Sr<sub>3</sub>Pd<sub>2</sub>P<sub>4</sub> (C2/m, #12) | DFT (r2SCAN) | elastic stiffness constant C<sub>46</sub> -3.4 GPa
V<sub>3</sub>Si<sub>2</sub>O<sub>8</sub> (Pc, #7) | r2SCAN+U and HSE06 | elastic stiffness constant C<sub>46</sub> -14.6 GPa
Ca2FeRhSn4 (Amm2) | DFT (r2SCAN) | elastic stiffness constant C<sub>11</sub> 101 GPa | elastic stiffness constant C<sub>12</sub> 73.2 GPa | elastic stiffness constant C<sub>13</sub> 34.6 GPa | elastic stiffness constant C<sub>22</sub> 122 GPa | elastic stiffness constant C<sub>23</sub> 37.0 GPa | elastic stiffness constant C<sub>33</sub> 90.9 GPa
alpha-lead difluoride (Pnma, #62) | DFT (r2SCAN) | elastic stiffness constant C<sub>11</sub> 79.0 GPa | elastic stiffness constant C<sub>12</sub> 39.5 GPa | elastic stiffness constant C<sub>13</sub> 31.8 GPa | elastic stiffness constant C<sub>22</sub> 91.1 GPa | elastic stiffness constant C<sub>23</sub> 38.1 GPa | elastic stiffness constant C<sub>33</sub> 79.9 GPa
V2O3(OH)2 (C2/m) | r2SCAN+U+rVV10 | elastic stiffness constant C<sub>44</sub> 12.3 GPa | elastic stiffness constant C<sub>55</sub> 24.5 GPa | elastic stiffness constant C<sub>66</sub> 59.9 GPa | elastic stiffness constant C<sub>15</sub> -19.3 GPa | elastic stiffness constant C<sub>25</sub> -9.6 GPa | elastic stiffness constant C<sub>35</sub> -37.2 GPa
elemental bismuth-II | r2SCAN+rVV10 | elastic stiffness constant C<sub>11</sub> 69.1 GPa | elastic stiffness constant C<sub>12</sub> 27.7 GPa | elastic stiffness constant C<sub>13</sub> 23.5 GPa | elastic stiffness constant C<sub>22</sub> 84.8 GPa | elastic stiffness constant C<sub>23</sub> 28.5 GPa | elastic stiffness constant C<sub>33</sub> 84.1 GPa
Mg2Cr3O8 (P-1) | r2SCAN+U | elastic stiffness constant C<sub>11</sub> 320 GPa | elastic stiffness constant C<sub>12</sub> 95.0 GPa | elastic stiffness constant C<sub>13</sub> 106 GPa | elastic stiffness constant C<sub>22</sub> 160 GPa | elastic stiffness constant C<sub>23</sub> 118 GPa | elastic stiffness constant C<sub>33</sub> 300 GPa
Ti<sub>4</sub>MnCo<sub>5</sub> (P4/mmm, #123) | DFT (r2SCAN) | elastic stiffness constant C<sub>11</sub> 272 GPa | elastic stiffness constant C<sub>12</sub> 108 GPa | elastic stiffness constant C<sub>13</sub> 104 GPa | elastic stiffness constant C<sub>33</sub> 272 GPa | elastic stiffness constant C<sub>44</sub> 99.1 GPa | elastic stiffness constant C<sub>66</sub> 103 GPa
Cs<sub>3</sub>Re<sub>3</sub>S<sub>4</sub>I<sub>4</sub> (Fm-3m, #225) | r2SCAN+rVV10 | elastic stiffness constant C<sub>11</sub> 22.8 GPa | elastic stiffness constant C<sub>12</sub> 7.3 GPa | elastic stiffness constant C<sub>44</sub> 8.1 GPa
strontium dodecaaluminate (SrAl<sub>12</sub>O<sub>19</sub>) (P6<sub>3</sub>mc, #186) | DFT (r2SCAN) | elastic stiffness constant C<sub>11</sub> 439 GPa | elastic stiffness constant C<sub>12</sub> 164 GPa | elastic stiffness constant C<sub>13</sub> 98.0 GPa | elastic stiffness constant C<sub>33</sub> 309 GPa | elastic stiffness constant C<sub>44</sub> 112 GPa
lithiophilite (lithium manganese(II) phosphate) | r2SCAN+U | elastic stiffness constant C<sub>44</sub> 37.4 GPa | elastic stiffness constant C<sub>55</sub> 47.6 GPa | elastic stiffness constant C<sub>66</sub> 45.0 GPa
Ir<sub>2</sub>GeSi (P2<sub>1</sub>/c, #14) | DFT (r2SCAN) | elastic stiffness constant C<sub>46</sub> 2.1 GPa
Zr<sub>6</sub>VTe<sub>2</sub> (P-62m, #189) | DFT (r2SCAN) | elastic stiffness constant C<sub>11</sub> 176 GPa | elastic stiffness constant C<sub>12</sub> 86.3 GPa | elastic stiffness constant C<sub>13</sub> 80.6 GPa | elastic stiffness constant C<sub>33</sub> 134 GPa | elastic stiffness constant C<sub>44</sub> 68.1 GPa
Sc4SbTe4 (C2/m) | r2SCAN+rVV10 | elastic stiffness constant C<sub>44</sub> 31.1 GPa | elastic stiffness constant C<sub>55</sub> 35.2 GPa | elastic stiffness constant C<sub>66</sub> 44.2 GPa | elastic stiffness constant C<sub>15</sub> -0.9 GPa | elastic stiffness constant C<sub>25</sub> -7.1 GPa | elastic stiffness constant C<sub>35</sub> 15.8 GPa
Gd2OSe2 (Pnma) | DFT (r2SCAN) | elastic stiffness constant C<sub>11</sub> 104 GPa | elastic stiffness constant C<sub>12</sub> 38.3 GPa | elastic stiffness constant C<sub>13</sub> 43.8 GPa | elastic stiffness constant C<sub>22</sub> 144 GPa | elastic stiffness constant C<sub>23</sub> 45.3 GPa | elastic stiffness constant C<sub>33</sub> 143 GPa
ScZn<sub>11</sub>Ga (C2/m, #12) | DFT (r2SCAN) | elastic stiffness constant C<sub>44</sub> 71.8 GPa | elastic stiffness constant C<sub>55</sub> 58.4 GPa | elastic stiffness constant C<sub>66</sub> 60.1 GPa | elastic stiffness constant C<sub>15</sub> -0.9 GPa | elastic stiffness constant C<sub>25</sub> -3.0 GPa | elastic stiffness constant C<sub>35</sub> 2.3 GPa